Simulation summary

rutile MnF₂ was studied in Boltzmann equation in r2SCAN+U, where its relative contribution of phonon coherences to the lattice thermal conductivity at 300 K (BTE, r2SCAN+U) equals 5 %, its κ_lat anisotropy ratio (max/min) at 300 K from BTE calculations using r2SCAN with a Hubbard U correction equals 1.45 and its mean phonon Γ/ω at 300 K (r2SCAN+U BTE) equals 3.3 %.